Computed values

* cubic Mn₃AuN [Pm3̄m, No. 221]: r2SCAN shear modulus 91.5 GPa, Young's modulus 229 GPa, Poisson ratio 0.25, density 9.63 g/cm³, hydrostatic bulk modulus 152 GPa, universal anisotropy index 0.00
* rhombohedral KInO₂ [R3̄m, No. 166]: r²SCAN+rVV10 shear modulus 57 GPa, Young's modulus 144 GPa
* La2CoF8 [C2/m]: r²SCAN+U shear modulus 23.9 GPa, Young's modulus 65.4 GPa, Poisson ratio 0.37, density 4.83 g/cm³, hydrostatic bulk modulus 82.8 GPa, universal anisotropy index 12
* monoclinic C₆H₉NO₅S [P2₁, No. 4]: r²SCAN+rVV10 shear modulus 8.6 GPa, Young's modulus 22.9 GPa, Poisson ratio 0.33, density 1.74 g/cm³, hydrostatic bulk modulus 19.7 GPa, universal anisotropy index 1.8
* Mg5Rh2 [R-3m]: r2SCAN shear modulus 38.5 GPa, Young's modulus 98.0 GPa, Poisson ratio 0.27, density 4.50 g/cm³, hydrostatic bulk modulus 71.5 GPa, universal anisotropy index 0.77
* monoclinic Ta₃Nb₄W₄ [C2/m, No. 12]: r2SCAN shear modulus 59.3 GPa, Young's modulus 164 GPa, Poisson ratio 0.38, density 14.6 g/cm³, hydrostatic bulk modulus 229 GPa, universal anisotropy index 0.40
* tetragonal ScNbPt₆ [P4/mmm, No. 123]: r2SCAN shear modulus 114 GPa, Young's modulus 295 GPa, Poisson ratio 0.30, density 17.3 g/cm³, hydrostatic bulk modulus 243 GPa, universal anisotropy index 0.23
* Mn3FeSi4 [R3]: r2SCAN shear modulus 113 GPa, Young's modulus 282 GPa